{"compound": "BiInS3", "space_group": "Pnma", "method": "r2SCAN+rVV10", "RMS atomic displacement (Bi, a axis, 298 K) [Å]": 0.113, "rms vibrational amplitude of Bi in the b direction at 298 K [Å]": 0.100, "√⟨u_c²⟩ of Bi at 298 K [Å]": 0.131, "RMS atomic displacement (In, a axis, 298 K) [Å]": 0.107, "rms vibrational amplitude of In in the b direction at 298 K [Å]": 0.101, "√⟨u_c²⟩ of In at 298 K [Å]": 0.115}
{"compound": "Y2Co3Al9", "space_group": "Cmcm", "method": "r2SCAN", "RMS atomic displacement (Y, a axis, 298 K) [Å]": 0.072, "rms vibrational amplitude of Y in the b direction at 298 K [Å]": 0.068, "√⟨u_c²⟩ of Y at 298 K [Å]": 0.066, "RMS atomic displacement (Co, a axis, 298 K) [Å]": 0.063, "rms vibrational amplitude of Co in the b direction at 298 K [Å]": 0.065, "√⟨u_c²⟩ of Co at 298 K [Å]": 0.067}
{"compound": "ZnCrRhO4", "space_group": "Imma", "method": "r2SCAN+U", "RMS atomic displacement (Rh, a axis, 298 K) [Å]": 0.054, "rms vibrational amplitude of Rh in the b direction at 298 K [Å]": 0.051, "√⟨u_c²⟩ of Rh at 298 K [Å]": 0.052, "RMS atomic displacement (O, a axis, 298 K) [Å]": 0.067, "rms vibrational amplitude of O in the b direction at 298 K [Å]": 0.067, "√⟨u_c²⟩ of O at 298 K [Å]": 0.067}
{"compound": "InCrSbO6", "space_group": "P42nm", "method": "r2SCAN+U", "√⟨u_c²⟩ of O at 298 K [Å]": 0.067, "square root of the mean-square displacement (MSD) of O along an axis normal to c at 298 K [Å]": 0.079}
{"compound": "Ba2HfVO6", "space_group": "I4/mmm", "method": "r2SCAN+U", "√⟨u_c²⟩ of Ba at 298 K [Å]": 0.072, "square root of the mean-square displacement (MSD) of Ba along an axis normal to c at 298 K [Å]": 0.071, "√⟨u_c²⟩ of Hf at 298 K [Å]": 0.058, "square root of the mean-square displacement (MSD) of Hf along an axis normal to c at 298 K [Å]": 0.053, "√⟨u_c²⟩ of V at 298 K [Å]": 0.057, "square root of the mean-square displacement (MSD) of V along an axis normal to c at 298 K [Å]": 0.060}
{"compound": "TlErS2", "space_group": "R-3m", "method": "r2SCAN+rVV10", "√⟨u_c²⟩ of Tl at 298 K [Å]": 0.157, "square root of the mean-square displacement (MSD) of Tl along an axis normal to c at 298 K [Å]": 0.142, "√⟨u_c²⟩ of Er at 298 K [Å]": 0.097, "square root of the mean-square displacement (MSD) of Er along an axis normal to c at 298 K [Å]": 0.081, "√⟨u_c²⟩ of S at 298 K [Å]": 0.095, "square root of the mean-square displacement (MSD) of S along an axis normal to c at 298 K [Å]": 0.091}
{"compound": "Pr3WO6Cl3", "space_group": "P63/m", "method": "r2SCAN", "√⟨u_c²⟩ of Pr at 298 K [Å]": 0.071, "square root of the mean-square displacement (MSD) of Pr along an axis normal to c at 298 K [Å]": 0.072, "√⟨u_c²⟩ of W at 298 K [Å]": 0.057, "square root of the mean-square displacement (MSD) of W along an axis normal to c at 298 K [Å]": 0.057, "√⟨u_c²⟩ of O at 298 K [Å]": 0.076, "square root of the mean-square displacement (MSD) of O along an axis normal to c at 298 K [Å]": 0.079}
{"compound": "(H3O)Nd(SO4)2", "space_group": "P21/c", "method": "r2SCAN+rVV10", "RMS atomic displacement (Nd, a axis, 298 K) [Å]": 0.092, "rms vibrational amplitude of Nd in the b direction at 298 K [Å]": 0.072, "√⟨u_c²⟩ of Nd at 298 K [Å]": 0.080, "RMS atomic displacement (H, a axis, 298 K) [Å]": 0.183, "rms vibrational amplitude of H in the b direction at 298 K [Å]": 0.230, "√⟨u_c²⟩ of H at 298 K [Å]": 0.209}
{"compound": "MgMn2GaO6", "space_group": "P1", "method": "r2SCAN+U", "RMS atomic displacement (Mg, a axis, 298 K) [Å]": 0.068, "rms vibrational amplitude of Mg in the b direction at 298 K [Å]": 0.067, "√⟨u_c²⟩ of Mg at 298 K [Å]": 0.070, "RMS atomic displacement (Mn, a axis, 298 K) [Å]": 0.055, "rms vibrational amplitude of Mn in the b direction at 298 K [Å]": 0.056, "√⟨u_c²⟩ of Mn at 298 K [Å]": 0.057}
{"compound": "3R-GaSe", "method": "r2SCAN+rVV10", "√⟨u_c²⟩ of Ga at 298 K [Å]": 0.118, "square root of the mean-square displacement (MSD) of Ga along an axis normal to c at 298 K [Å]": 0.102, "√⟨u_c²⟩ of Se at 298 K [Å]": 0.118, "square root of the mean-square displacement (MSD) of Se along an axis normal to c at 298 K [Å]": 0.096}
{"compound": "SrPtIn2", "space_group": "Cmcm", "method": "r2SCAN", "RMS atomic displacement (In, a axis, 298 K) [Å]": 0.092, "rms vibrational amplitude of In in the b direction at 298 K [Å]": 0.112, "√⟨u_c²⟩ of In at 298 K [Å]": 0.088}
{"compound": "Ba2CaCuMn2F14", "space_group": "C2/c", "method": "r2SCAN+U", "RMS atomic displacement (Ba, a axis, 298 K) [Å]": 0.095, "rms vibrational amplitude of Ba in the b direction at 298 K [Å]": 0.103, "√⟨u_c²⟩ of Ba at 298 K [Å]": 0.100, "RMS atomic displacement (Ca, a axis, 298 K) [Å]": 0.098, "rms vibrational amplitude of Ca in the b direction at 298 K [Å]": 0.086, "√⟨u_c²⟩ of Ca at 298 K [Å]": 0.086}
{"compound": "K3B6O10Br", "space_group": "R3m", "method": "r2SCAN", "√⟨u_c²⟩ of K at 298 K [Å]": 0.130, "square root of the mean-square displacement (MSD) of K along an axis normal to c at 298 K [Å]": 0.119, "√⟨u_c²⟩ of B at 298 K [Å]": 0.092, "square root of the mean-square displacement (MSD) of B along an axis normal to c at 298 K [Å]": 0.076, "√⟨u_c²⟩ of O at 298 K [Å]": 0.116, "square root of the mean-square displacement (MSD) of O along an axis normal to c at 298 K [Å]": 0.086}
{"compound": "ZnNiMnF6", "space_group": "P-31c", "method": "r2SCAN+U", "√⟨u_c²⟩ of Zn at 298 K [Å]": 0.102, "square root of the mean-square displacement (MSD) of Zn along an axis normal to c at 298 K [Å]": 0.081, "√⟨u_c²⟩ of Ni at 298 K [Å]": 0.091, "square root of the mean-square displacement (MSD) of Ni along an axis normal to c at 298 K [Å]": 0.077, "√⟨u_c²⟩ of Mn at 298 K [Å]": 0.081, "square root of the mean-square displacement (MSD) of Mn along an axis normal to c at 298 K [Å]": 0.086}
{"compound": "MgZr(PO4)2·4H2O", "space_group": "P-1", "method": "r2SCAN", "RMS atomic displacement (O, a axis, 298 K) [Å]": 0.114, "rms vibrational amplitude of O in the b direction at 298 K [Å]": 0.115, "√⟨u_c²⟩ of O at 298 K [Å]": 0.115}
{"compound": "Sr2CrPaS6", "space_group": "P21/c", "method": "r2SCAN", "RMS atomic displacement (Pa, a axis, 298 K) [Å]": 0.073, "rms vibrational amplitude of Pa in the b direction at 298 K [Å]": 0.070, "√⟨u_c²⟩ of Pa at 298 K [Å]": 0.072, "RMS atomic displacement (S, a axis, 298 K) [Å]": 0.101, "rms vibrational amplitude of S in the b direction at 298 K [Å]": 0.099, "√⟨u_c²⟩ of S at 298 K [Å]": 0.100}